DFT results

* ZnS(110) [F-43m] on a Bi2O2Se(103) [I4/mmm] substrate: r2SCAN+rVV10 work of separation (WoS) 0.611 J/m^2, shortest distance across the interface 1.97 angstrom, dipole-induced potential shift at the interface 0.744 eV
* Ta5Ru6Ni in Immm, neutral ruthenium vacancy (V(Ru)) (next to 1 Ni, 5 Ru and 7 Ta), 24-atom simulation cell, with respect to the elemental phases: SOGGA (remark: doubtful: it includes the strain energy of another functional's geometry) formation enthalpy 2.21 eV
* SiP2N4S in Pnma: r2SCAN+rVV10 theoretical density 3.46 g/cm³, energy relative to competing phases 191 meV atom⁻¹, energy of cohesion 4.76 eV atom⁻¹
* SrMgSbF in P4/nmm, antisite antimony on the fluorine sublattice (Sb(F)): r2SCAN with HSE06 band edges ZPL energy for electron capture by the +1 charge state 0.98 eV, d_FC (electron capture, initial charge state +1) 0.55 eV, avg. phonon energy (e⁻ capture at q = +1) 14 meV, classical energy barrier to non-radiative electron capture by the defect in charge state +1 0.08 eV, emission peak energy for radiative electron capture in charge state +1 0.42 eV, PL band width W(300 K) for electron capture by the +1 state 0.40 eV
* NdScSb in I4/mmm: r2SCAN+rVV10 mean atomic volume 27.2 Å³ per atom
* BaYBr4 in C2/c: r2SCAN+rVV10 d_NN(Y–Br) 3.01 angstrom, d_NN(Ba–Br) 3.28 angstrom
* TiSn4Se10 in P-3m1: HSE06+D3(BJ) computed largest energy gap near the Fermi level 0.542 eV, computed occupied-unoccupied gap 0.542 eV
* strontium zinc tungstate (100) in I4/m, terminated by O over O: r²SCAN out-of-plane displacement of outer oxygen atoms (positive away from the slab centre) -0.21 angstrom